| Formula | Symmetry | Functional | Remark | Result |
|---|---|---|---|---|
| HgZn4S2Te3 | Cm | DFT-PBEsol | - | unit-cell volume 503.1 Å³; number of formula units Z 2; volume per atom 25.15 Å³ |
| δ-WN | P-6m2 | DFT (r2SCAN) | - | unit-cell volume 20.36 Å³; number of formula units Z 1 |
| HfZr<sub>2</sub>Ge<sub>2</sub> | P4/mbm, #127 | DFT (r2SCAN) | - | unit-cell volume (Z = 2) 192.6 Å³; volume per atom 19.26 Å³ |
| TiCu<sub>2</sub>Si<sub>2</sub> | Immm, #71 | DFT (r2SCAN) | - | unit-cell volume (Z = 2) 129.1 Å³ |
| Er<sub>2</sub>O<sub>2</sub>S | P-3m1, #164 | SevenNet-0 (machine-learned potential) | - | unit-cell volume (5 atoms) 80.57 Å³ |
| RuIrNiAl3 | P4mm | r²SCAN+rVV10 | - | unit-cell volume (6 atoms) 76.50 Å³; volume per atom 12.75 Å³ |
| AgAl3Te5 | C2 | DFT (r2SCAN) | - | unit-cell volume (Z = 4) 1139 Å³ |
| Sc<sub>4</sub>Zr | I4/m, #87 | DFT (LDA) | - | unit-cell volume (10 atoms) 221.0 Å³; volume per atom 22.10 Å³ |
| EuZn<sub>2</sub>Ge<sub>2</sub> | I4/mmm, #139 | DFT (r2SCAN) | - | unit-cell volume 195.3 Å³; number of formula units Z 2 |
| ZrSn | Cmcm, #63 | DFT-PBEsol | - | unit-cell volume 179.1 Å³; number of atoms in the cell 8 |
| Ba<sub>2</sub>SrThSe<sub>7</sub> | Imm2, #44 | r²SCAN+rVV10 | - | unit-cell volume (Z = 2) 672.3 Å³ |
| TiTa<sub>5</sub>Al<sub>2</sub> | P-4m2, #115 | DFT-PBEsol | - | unit-cell volume 135.3 Å³; number of atoms in the cell 8; volume per atom 16.92 Å³ |
| ZnN<sub>6</sub> | C2, #5 | DFT-PBEsol | - | unit-cell volume (28 atoms) 392.1 Å³ |
| BaZr<sub>4</sub>N<sub>5</sub> | C2/m, #12 | DFT (r2SCAN) | - | unit-cell volume 293.4 Å³; number of atoms in the cell 20 |
| Bi<sub>2</sub>NiHfO<sub>6</sub> | P2<sub>1</sub>/c, #14 | r²SCAN+U+rVV10 | - | unit-cell volume 254.4 Å³; number of formula units Z 2 |
| TaNi<sub>2</sub>Te<sub>2</sub> | Pnma, #62 | DFT (r2SCAN) | - | unit-cell volume (Z = 4) 415.8 Å³ |
| CdZn<sub>2</sub>Bi<sub>2</sub> | P-3m1, #164 | PET-OMAD-S (machine-learned potential) | - | unit-cell volume (5 atoms) 126.2 Å³; volume per atom 25.24 Å³ |
| NiAgCu<sub>2</sub> | R3m, #160 | EAM (force field) | - | unit-cell volume (hexagonal axes, 12 atoms) 160.1 Å³ |
| RbYHf<sub>2</sub>O<sub>6</sub> | P4/mmm, #123 | MACE-MPA-0 (machine-learned potential) | - | unit-cell volume (Z = 1) 138.6 Å³ |
| Ca<sub>2</sub>In | Cmcm, #63 | DFT (LDA) | doubtful: the cell's symmetry or starting geometry may have kept it from a lower structure | unit-cell volume 362.6 Å³; number of formula units Z 4 |
| RbY(TeO<sub>3</sub>)<sub>2</sub> | Pnma, #62 | B3LYP | - | unit-cell volume 794.0 Å³; number of formula units Z 4 |
| MoMnFeGa | F-43m | DFT-PBEsol | - | unit-cell volume 194.5 Å³; number of formula units Z 4 |
| BaSn<sub>2</sub> | P6<sub>3</sub>/mmc, #194 | DFT (r2SCAN) | - | unit-cell volume 217.1 Å³; number of formula units Z 2; volume per atom 36.19 Å³ |
| SrZnSi | P6<sub>3</sub>/mmc, #194 | r²SCAN+D4 | - | unit-cell volume (Z = 2) 141.8 Å³ |